- Mg2ZrAu [R-3]: r2SCAN meta-GGA unit cell volume (hexagonal axes) 1481 Å³, number of atoms in the cell 72
- trigonal Ge3Si2C3 [#156]: DFT (PBE) unit-cell volume 112.5 Å³, number of atoms in the cell 8
- ErFe2C2 [Fddd]: DFT (PBE) volume of the unit cell 442.4 Å³, number of formula units Z 8
- rhombohedral TaWS3Se [#160]: rev-vdW-DF2 volume of the conventional unit cell (hexagonal axes, 18 atoms) 344.4 Å³
- La2MgCSb [P4/mmm]: r2SCAN meta-GGA conventional cell volume (Z = 1) 124.4 Å³
- tetragonal ZrCo2Si3 [#139]: DFT (PBEsol) unit cell volume (Z = 4) 327.7 Å³
- tetragonal ordered Ge0.5Si0.5S2 [#82]: r²SCANh cell volume V 278.0 Å³, number of atoms in the cell 12
- tetragonal CsRb4Br5 [#139]: PET-OMAD-S (machine-learned potential) volume of the unit cell 830.5 Å³, number of formula units Z 2
- LiNbOsPb [F-43m]: r2SCAN meta-GGA unit cell volume 264.4 Å³, number of atoms in the cell 16
- cubic Hf6In2N [#225]: rMS-RPBEl cell volume 697.4 Å³, number of atoms in the cell 36, volume per atom 19.37 Å³
- orthorhombic Nb2VIr5 [#38]: PET-OMat-S (machine-learned potential) unit-cell volume 242.5 Å³, number of formula units Z 2, volume per atom 15.15 Å³
- K3YBi2S6 [C2/m]: r²SCAN+rVV10 unit cell volume (Z = 2) 632.9 Å³
- triclinic RbPdAuCl4 [#2]: r2SCAN meta-GGA conventional cell volume 389.9 Å³, number of formula units Z 2, volume per atom 27.85 Å³
- orthorhombic Hf4Ir3Cu [#25]: r2SCAN meta-GGA unit cell volume (Z = 1) 141.4 Å³, volume per atom 17.68 Å³
- tetragonal RbAgBr3 [#87]: r2SCAN meta-GGA cell volume 627.3 Å³, number of atoms in the cell 20, volume per atom 31.37 Å³
- In3AlSb4 [Amm2]: DFT (PBEsol) cell volume V 530.5 Å³, number of formula units Z 2
- IrCo2Al3 [P4/mmm]: DFT (PBEsol) unit cell volume 72.04 Å³, number of formula units Z 1
- FeCo4Ga5 [P4/mmm]: DFT (PBEsol) cell volume V (10 atoms) 114.7 Å³, volume per atom 11.47 Å³
- tetragonal Ir2NiGa [#123]: HSE06 hybrid DFT unit cell volume (4 atoms) 51.73 Å³
- monoclinic Ga4Al3InAs6Sb2 [#8]: PET-MAD-S 1.6 (machine-learned potential) unit cell volume (32 atoms) 800.6 Å³
- C10H22 [P-1]: r²SCAN+rVV10 conventional cell volume (32 atoms) 232.0 Å³
- hexagonal NbSiC2 [#186]: SevenNet-0 (machine-learned potential) unit cell volume 98.67 Å³, number of formula units Z 2
- trigonal ordered NbTe0.5Se1.5 [#156]: rVV10 volume of the conventional unit cell (6 atoms) 143.3 Å³, volume per atom 23.88 Å³
- orthorhombic Ni8AlP2 [#71]: r2SCAN meta-GGA unit-cell volume (Z = 2) 238.9 Å³